We ran r²SCAN+rVV10 on Li(O2)4 (P2/m) and found that its dν/dP of the highest-wavenumber mode is -0.1 cm-1/GPa, its Grüneisen parameter γ<sub>i</sub> of the highest-wavenumber mode is 0.00, its min. Grüneisen γ (modes ≥ 50 cm-1) is -0.04 and its B is 20 GPa.
When hexagonal rubidium zinc phosphide RbZnP (P6<sub>3</sub>/mmc) is calculated with TM (remark: doubtful), the electron band mass is 0.17 mₑ.